| formula | symmetry | method | remark | result |
|---|---|---|---|---|
| Zr<sub>2</sub>Ru<sub>3</sub>NiSi<sub>3</sub> | Amm2 | DFT (r2SCAN) | - | conventional cell volume (18 atoms) 266.6 Å³ |
| Ga<sub>2</sub>BSb<sub>3</sub> | Imm2 | DFT (PBEsol) | - | conventional cell volume 294.0 Å³; number of formula units Z 2 |
| WSi2B2 | Aea2 | DFT (r2SCAN) | - | conventional cell volume (20 atoms) 223.0 Å³ |
| Ni<sub>4</sub>Ge<sub>3</sub>Si | P2<sub>1</sub>/m | DFT (r2SCAN) | - | conventional cell volume 207.0 Å³; number of formula units Z 2; volume per atom 12.94 Å³ |
| SnHg<sub>3</sub>ZnS<sub>5</sub> | R3m | HSE12s+SOC | - | conventional cell volume (hexagonal axes, Z = 3) 774.5 Å³ |
| Co<sub>3</sub>GaAl<sub>2</sub>Zn | C2/m | DFT (r2SCAN) | doubtful | conventional cell volume (14 atoms) 179.5 Å³; volume per atom 12.82 Å³ |
| RuCoNiAl3 | P4mm | DFT (r2SCAN) | - | conventional cell volume 72.99 Å³; number of atoms in the cell 6 |
| AuIn<sub>3</sub> | I4/mmm | optB88-vdW | - | conventional cell volume (8 atoms) 195.9 Å³ |
| Ca2Cd2Sb3 | C2/m | r²SCAN+rVV10 | - | conventional cell volume (Z = 4) 797.2 Å³ |
| GaAlAs<sub>2</sub> | Pmc2<sub>1</sub> | DFT (PBEsol) | - | conventional cell volume 183.9 Å³; number of formula units Z 2 |
| Sc<sub>3</sub>Ag<sub>2</sub>Cu | P-3m1 | DFT (PBEsol) | - | conventional cell volume 221.6 Å³; number of atoms in the cell 12; volume per atom 18.47 Å³ |
| Ag<sub>3</sub>Cu<sub>7</sub> | C2/m | DFT (PBEsol) | - | conventional cell volume (Z = 2) 260.3 Å³ |
| Ca<sub>2</sub>InSb | Amm2 | DFT (LDA) | - | conventional cell volume 225.1 Å³; number of atoms in the cell 8 |
| AgGeF3 | R3m | DFT (r2SCAN) | - | conventional cell volume (hexagonal axes) 254.2 Å³; number of formula units Z 3; volume per atom 16.95 Å³ |
| MnCdZn<sub>2</sub> | I4/mmm | DFT (r2SCAN) | - | conventional cell volume (Z = 2) 128.1 Å³; volume per atom 16.01 Å³ |
| Ni<sub>2</sub>Ir | Pnma | DFT (r2SCAN) | - | conventional cell volume 143.8 Å³; number of atoms in the cell 12 |